Computed values

r2SCAN predicts that monoclinic Ti4VC5 in #12 has a unit cell volume of 197.0 Å³, a number of atoms in the cell of 20 and a volume per atom of 9.850 Å³.